DFT results

r2SCAN+U shifted to the HSE06 gap run on orthorhombic Fe₂O₄B in #26 finished: calculated onset above band gap = 0.00 eV, onset of direct absorption at 10 per μm = 0.77 eV, direct absorption at 589 nm = 0.63 per μm, efficiency of an ideal solar cell 0.5 μm thick by direct absorption = 22.4 %
r2SCAN+rVV10 shifted to the HSE06 gap run on triclinic CrO₂F₄ in #2 finished: calculated onset above band gap = 0.00 eV, onset of direct absorption at 10 per μm = 0.78 eV, direct absorption at 589 nm = 0.00 per μm
r2SCAN shifted to the HSE06 gap run on rhombohedral RuUH₆ in #166 finished: calculated onset above band gap = 0.18 eV, onset of direct absorption at 10 per μm = 2.91 eV, direct absorption at 589 nm = 0.00 per μm, efficiency of an ideal solar cell 0.5 μm thick by direct absorption = 12.2 %
r2SCAN shifted to the HSE06 gap with spin–orbit coupling run on NaSr2BiS4 in Imma finished: calculated onset above band gap = 0.09 eV, onset of direct absorption at 10 per μm = 2.54 eV, direct absorption at 589 nm = 0.00 per μm, efficiency of an ideal solar cell 0.5 μm thick by direct absorption = 17.7 %
r2SCAN+U shifted to the HSE06 gap run on tetragonal PaFeCoO₆ in #102 finished: calculated onset above band gap = 0.11 eV, onset of direct absorption at 10 per μm = 1.96 eV, direct absorption at 589 nm = 11 per μm, efficiency of an ideal solar cell 0.5 μm thick by direct absorption = 24.9 %
r2SCAN+U shifted to the HSE06 gap run on monoclinic MoDySr₂O₆ in #14 (remark: 4f levels left out) finished: calculated onset above band gap = 0.58 eV, onset of direct absorption at 10 per μm = 1.89 eV, direct absorption at 589 nm = 8.0 per μm, efficiency of an ideal solar cell 0.5 μm thick by direct absorption = 11.3 %
r2SCAN+rVV10 shifted to the HSE06 gap run on RbLiPuS3 in Cmcm finished: calculated onset above band gap = 0.60 eV, onset of direct absorption at 10 per μm = 2.24 eV, direct absorption at 589 nm = 0.16 per μm, efficiency of an ideal solar cell 0.5 μm thick by direct absorption = 13.5 %
r2SCAN+U shifted to the HSE06 gap run on rhombohedral VIn₃O₆ in #148 finished: calculated onset above band gap = 1.00 eV, onset of direct absorption at 10 per μm = 4.39 eV, direct absorption at 589 nm = 0.17 per μm, efficiency of an ideal solar cell 0.5 μm thick by direct absorption = 8.1 %
r2SCAN+rVV10 shifted to the HSE06 gap run on orthorhombic TiNaCsSe₃ in #63 finished: calculated onset above band gap = 0.32 eV, onset of direct absorption at 10 per μm = 2.30 eV, direct absorption at 589 nm = 0.29 per μm, efficiency of an ideal solar cell 0.5 μm thick by direct absorption = 16.5 %
r2SCAN+rVV10 shifted to the HSE06 gap run on triclinic NbSe₂Cl₂ in #2 finished: calculated onset above band gap = 0.09 eV, onset of direct absorption at 10 per μm = 3.32 eV, direct absorption at 589 nm = 2.0 per μm, efficiency of an ideal solar cell 0.5 μm thick by direct absorption = 19.8 %
r2SCAN shifted to the HSE06 gap run on rhombohedral CrTlS₂ in #160 finished: calculated onset above band gap = 1.62 eV, onset of direct absorption at 10 per μm = 2.27 eV, direct absorption at 589 nm = 3.0 per μm, efficiency of an ideal solar cell 0.5 μm thick by direct absorption = 1.5 %
r2SCAN shifted to the HSE06 gap with spin–orbit coupling run on hexagonal BiBaLi in #194 finished: calculated onset above band gap = 0.17 eV, onset of direct absorption at 10 per μm = 1.55 eV, direct absorption at 589 nm = 36 per μm, efficiency of an ideal solar cell 0.5 μm thick by direct absorption = 14.7 %
r2SCAN+rVV10 shifted to the HSE06 gap run on monoclinic BiCa₂F in #14 finished: calculated onset above band gap = 0.17 eV, onset of direct absorption at 10 per μm = 2.01 eV, direct absorption at 589 nm = 13 per μm, efficiency of an ideal solar cell 0.5 μm thick by direct absorption = 26.3 %
r2SCAN+U shifted to the HSE06 gap run on BaSrCrAmO6 in C2/c finished: calculated onset above band gap = 0.19 eV, onset of direct absorption at 10 per μm = 2.04 eV, efficiency of an ideal solar cell 0.5 μm thick by direct absorption = 21.8 %
r2SCAN shifted to the HSE06 gap run on monoclinic TaSrO₂N in #9 finished: calculated onset above band gap = 0.21 eV, onset of direct absorption at 10 per μm = 3.24 eV, direct absorption at 589 nm = 0.00 per μm, efficiency of an ideal solar cell 0.5 μm thick by direct absorption = 10.9 %
r2SCAN+U shifted to the HSE06 gap run on triclinic Ti₂Mn₂LaSr₃O₁₂ in #1 finished: calculated onset above band gap = 0.01 eV, onset of direct absorption at 10 per μm = 2.28 eV, direct absorption at 589 nm = 0.00 per μm, efficiency of an ideal solar cell 0.5 μm thick by direct absorption = 16.3 %
r2SCAN+rVV10 shifted to the HSE06 gap run on rhombohedral Zr₇Cs₂CI₁₈ in #148 finished: calculated onset above band gap = 0.10 eV, onset of direct absorption at 10 per μm = 1.46 eV, direct absorption at 589 nm = 0.072 per μm, efficiency of an ideal solar cell 0.5 μm thick by direct absorption = 3.1 %
r2SCAN shifted to the HSE06 gap run on monoclinic PuSc₂Ag₂S₆ in #12 finished: calculated onset above band gap = 0.20 eV, onset of direct absorption at 10 per μm = 2.72 eV, direct absorption at 589 nm = 6.2 per μm, efficiency of an ideal solar cell 0.5 μm thick by direct absorption = 25.8 %
r2SCAN shifted to the HSE06 gap run on Zr2CoRhAs2 in Pm finished: calculated onset above band gap = 0.60 eV, onset of direct absorption at 10 per μm = 2.32 eV, direct absorption at 589 nm = 3.7 per μm, efficiency of an ideal solar cell 0.5 μm thick by direct absorption = 15.4 %
r2SCAN shifted to the HSE06 gap with spin–orbit coupling run on orthorhombic Bi₂PtSrBa₃ in #71 finished: calculated onset above band gap = 0.49 eV, onset of direct absorption at 10 per μm = 1.09 eV, direct absorption at 589 nm = 42 per μm, efficiency of an ideal solar cell 0.5 μm thick by direct absorption = 2.7 %
r2SCAN+rVV10 shifted to the HSE06 gap run on orthorhombic ZrCs₂Sb₂ in #72 finished: calculated onset above band gap = 0.08 eV, onset of direct absorption at 10 per μm = 1.16 eV, direct absorption at 589 nm = 7.5 per μm, efficiency of an ideal solar cell 0.5 μm thick by direct absorption = 24.4 %
r2SCAN shifted to the HSE06 gap run on CeCuInS3 in Cmcm finished: calculated onset above band gap = 0.37 eV, onset of direct absorption at 10 per μm = 1.86 eV, direct absorption at 589 nm = 17 per μm, efficiency of an ideal solar cell 0.5 μm thick by direct absorption = 22.2 %
r2SCAN shifted to the HSE06 gap run on monoclinic WTiAgO₆ in #15 finished: calculated onset above band gap = 0.06 eV, onset of direct absorption at 10 per μm = 1.98 eV, efficiency of an ideal solar cell 0.5 μm thick by direct absorption = 25.5 %
r2SCAN shifted to the HSE06 gap with spin–orbit coupling run on Li3YBi2S6 in C2/m finished: calculated onset above band gap = 0.32 eV, onset of direct absorption at 10 per μm = 2.43 eV, direct absorption at 589 nm = 0.00 per μm, efficiency of an ideal solar cell 0.5 μm thick by direct absorption = 13.7 %